Calculated properties

Q: What does DFT (r2SCAN) give for Ge1 O3 Sr1 in P2$_{1}$2$_{1}$2$_{1}$ (evaluated at temperature T = 300 K)?
A: The frequency below which phonons contribute 50% of κ$_{L}$ in 100 nm grains is 58 cm^-1 and the frequency below which phonons contribute 90% of κ$_{L}$ in 100 nm grains is 385 cm^-1.

Task: estimate the DFT (r2SCAN) result for La1 O2 Se1 Y1 in P2$_{1}$/m (evaluated at temperature T = 600 K).
Answer: frequency below which phonons contribute 50% of κ$_{L}$ in 100 nm grains 73 cm^-1 and frequency below which phonons contribute 90% of κ$_{L}$ in 100 nm grains 377 cm^-1

Task: estimate the r2SCAN+rVV10 result for rock-salt CaSe in Fm-3m (at 300 K).
Answer: frequency below which phonons contribute 50% of κ$_{L}$ in 100 nm grains 103 cm^-1 and frequency below which phonons contribute 90% of κ$_{L}$ in 100 nm grains 147 cm^-1

Task: estimate the DFT (r2SCAN) result for Ca2 O10 Si2 Sn1 Ti1 in P$\bar{1}$ (evaluated at temperature T = 300 K).
Answer: frequency below which phonons contribute 50% of κ$_{L}$ in 100 nm grains 114 cm^-1 and frequency below which phonons contribute 90% of κ$_{L}$ in 100 nm grains 383 cm^-1

Q: What does DFT (r2SCAN) give for La1 O12 Sb5 in R$\bar{3}$m (evaluated at temperature T = 300 K)?
A: The frequency below which phonons contribute 50% of κ$_{L}$ in 100 nm grains is 64 cm^-1 and the frequency below which phonons contribute 90% of κ$_{L}$ in 100 nm grains is 301 cm^-1.

Q: What does r2SCAN+rVV10 give for Gd1 I1 S1 in Pmmn (evaluated at temperature T = 600 K)?
A: The frequency below which phonons contribute 50% of κ$_{L}$ in 100 nm grains is 65 cm^-1 and the frequency below which phonons contribute 90% of κ$_{L}$ in 100 nm grains is 267 cm^-1.

Task: estimate the r2SCAN+U result for Mg1 Mn2 O6 Sn1 in R3 (evaluated at temperature T = 300 K).
Answer: frequency below which phonons contribute 50% of κ$_{L}$ in 100 nm grains 93 cm^-1 and frequency below which phonons contribute 90% of κ$_{L}$ in 100 nm grains 229 cm^-1

Task: estimate the r2SCAN+U result for FeSn(PO4)2 in P21/m (at 300 K).
Answer: frequency below which phonons contribute 50% of κ$_{L}$ in 100 nm grains 70 cm^-1 and frequency below which phonons contribute 90% of κ$_{L}$ in 100 nm grains 165 cm^-1

Task: estimate the r2SCAN+U result for MnIn2F6 in P-1 (at 300 K).
Answer: frequency below which phonons contribute 50% of κ$_{L}$ in 100 nm grains 55 cm^-1 and frequency below which phonons contribute 90% of κ$_{L}$ in 100 nm grains 248 cm^-1

Q: What does DFT (r2SCAN) give for Be1 Cd4 S5 in I$\bar{4}$ (evaluated at temperature T = 300 K)?
A: The frequency below which phonons contribute 50% of κ$_{L}$ in 100 nm grains is 41 cm^-1 and the frequency below which phonons contribute 90% of κ$_{L}$ in 100 nm grains is 91 cm^-1.

Q: What does DFT (r2SCAN) give for La2 N1 P1 in P2/c (evaluated at temperature T = 300 K)?
A: The frequency below which phonons contribute 50% of κ$_{L}$ in 100 nm grains is 55 cm^-1 and the frequency below which phonons contribute 90% of κ$_{L}$ in 100 nm grains is 151 cm^-1.

Task: estimate the DFT (r2SCAN) result for Cr1 O4 Zn1 in Cmcm (evaluated at temperature T = 300 K).
Answer: frequency below which phonons contribute 50% of κ$_{L}$ in 100 nm grains 86 cm^-1 and frequency below which phonons contribute 90% of κ$_{L}$ in 100 nm grains 214 cm^-1

Task: estimate the DFT (r2SCAN) result for TaO2 in I41/a (at 300 K).
Answer: frequency below which phonons contribute 50% of κ$_{L}$ in 100 nm grains 87 cm^-1 and frequency below which phonons contribute 90% of κ$_{L}$ in 100 nm grains 258 cm^-1

Task: estimate the r2SCAN+rVV10 result for MnMoSe4 in P-6m2 (at 300 K).
Answer: frequency below which phonons contribute 50% of κ$_{L}$ in 100 nm grains 79 cm^-1 and frequency below which phonons contribute 90% of κ$_{L}$ in 100 nm grains 129 cm^-1

Task: estimate the DFT (r2SCAN) result for B1 Gd3 O9 W1 in P6$_{3}$ (evaluated at temperature T = 300 K).
Answer: frequency below which phonons contribute 50% of κ$_{L}$ in 100 nm grains 55 cm^-1 and frequency below which phonons contribute 90% of κ$_{L}$ in 100 nm grains 193 cm^-1

Q: What does DFT (r2SCAN) give for As2 O7 Ti1 in C2/c (evaluated at temperature T = 300 K)?
A: The frequency below which phonons contribute 50% of κ$_{L}$ in 100 nm grains is 84 cm^-1 and the frequency below which phonons contribute 90% of κ$_{L}$ in 100 nm grains is 263 cm^-1.

Q: What does r2SCAN+U give for Cr1 Ho1 O6 Te1 in P$\bar{3}$1c (evaluated at temperature T = 600 K)?
A: The frequency below which phonons contribute 50% of κ$_{L}$ in 100 nm grains is 86 cm^-1 and the frequency below which phonons contribute 90% of κ$_{L}$ in 100 nm grains is 323 cm^-1.

Q: What does r2SCAN+rVV10 give for Cd1 Cs1 Se3 Sm1 in Cmcm (evaluated at temperature T = 300 K)?
A: The frequency below which phonons contribute 50% of κ$_{L}$ in 100 nm grains is 44 cm^-1 and the frequency below which phonons contribute 90% of κ$_{L}$ in 100 nm grains is 130 cm^-1.

Q: What does DFT (r2SCAN) give for Fe1 Nb2 Pt1 Sn2 in I$\bar{4}$2d (evaluated at temperature T = 300 K)?
A: The frequency below which phonons contribute 50% of κ$_{L}$ in 100 nm grains is 72 cm^-1 and the frequency below which phonons contribute 90% of κ$_{L}$ in 100 nm grains is 192 cm^-1.

Task: estimate the r2SCAN+rVV10 result for Cd2 Hg1 Se3 in Cc (evaluated at temperature T = 300 K).
Answer: frequency below which phonons contribute 50% of κ$_{L}$ in 100 nm grains 39 cm^-1 and frequency below which phonons contribute 90% of κ$_{L}$ in 100 nm grains 96 cm^-1

Q: What does DFT (r2SCAN) give for Gd2Zr2O7 in C2/m (at 300 K)?
A: The frequency below which phonons contribute 50% of κ$_{L}$ in 100 nm grains is 57 cm^-1 and the frequency below which phonons contribute 90% of κ$_{L}$ in 100 nm grains is 306 cm^-1.

Q: What does DFT (r2SCAN) give for CaMg3(CO3)4 in R32 (at 600 K)?
A: The frequency below which phonons contribute 90% of κ$_{L}$ in 100 nm grains is 329 cm^-1.

Q: What does r2SCAN+rVV10 give for Bi1 Br1 Se1 in Pnma (evaluated at temperature T = 300 K)?
A: The frequency below which phonons contribute 50% of κ$_{L}$ in 100 nm grains is 32 cm^-1 and the frequency below which phonons contribute 90% of κ$_{L}$ in 100 nm grains is 90 cm^-1.

Task: estimate the r2SCAN+rVV10 result for Cl7 Cs3 Mg2 in I4/mmm (evaluated at temperature T = 300 K).
Answer: frequency below which phonons contribute 50% of κ$_{L}$ in 100 nm grains 49 cm^-1 and frequency below which phonons contribute 90% of κ$_{L}$ in 100 nm grains 214 cm^-1

Task: estimate the DFT (r2SCAN) result for Ba2 F7 Y1 in P2$_{1}$/c (evaluated at temperature T = 300 K).
Answer: frequency below which phonons contribute 50% of κ$_{L}$ in 100 nm grains 42 cm^-1 and frequency below which phonons contribute 90% of κ$_{L}$ in 100 nm grains 146 cm^-1

Task: estimate the DFT (r2SCAN) result for Al1 Mg1 O5 P1 in P2$_{1}$/c (evaluated at temperature T = 600 K).
Answer: frequency below which phonons contribute 50% of κ$_{L}$ in 100 nm grains 83 cm^-1 and frequency below which phonons contribute 90% of κ$_{L}$ in 100 nm grains 271 cm^-1

Task: estimate the r2SCAN+rVV10 result for Mn2PS6 in P-31m (at 600 K).
Answer: frequency below which phonons contribute 50% of κ$_{L}$ in 100 nm grains 117 cm^-1 and frequency below which phonons contribute 90% of κ$_{L}$ in 100 nm grains 222 cm^-1

Q: What does r2SCAN+U give for AgMnV2O7 in C2 (at 300 K)?
A: The frequency below which phonons contribute 50% of κ$_{L}$ in 100 nm grains is 106 cm^-1 and the frequency below which phonons contribute 90% of κ$_{L}$ in 100 nm grains is 445 cm^-1.

Task: estimate the DFT (r2SCAN) result for Mg3 Nb2 O8 in C2/m (evaluated at temperature T = 300 K).
Answer: frequency below which phonons contribute 50% of κ$_{L}$ in 100 nm grains 100 cm^-1 and frequency below which phonons contribute 90% of κ$_{L}$ in 100 nm grains 282 cm^-1

Task: estimate the DFT (r2SCAN) result for α-Gd$_{2}$Si$_{2}$O$_{7}$ (evaluated at temperature T = 600 K).
Answer: frequency below which phonons contribute 50% of κ$_{L}$ in 100 nm grains 72 cm^-1 and frequency below which phonons contribute 90% of κ$_{L}$ in 100 nm grains 406 cm^-1

Q: What does r2SCAN+rVV10 give for RbTbS2 in R-3m (at 600 K)?
A: The frequency below which phonons contribute 50% of κ$_{L}$ in 100 nm grains is 60 cm^-1 and the frequency below which phonons contribute 90% of κ$_{L}$ in 100 nm grains is 114 cm^-1.

Task: estimate the DFT (r2SCAN) result for Ba1 O4 Y2 in Fd$\bar{3}$m (evaluated at temperature T = 600 K).
Answer: frequency below which phonons contribute 50% of κ$_{L}$ in 100 nm grains 66 cm^-1 and frequency below which phonons contribute 90% of κ$_{L}$ in 100 nm grains 171 cm^-1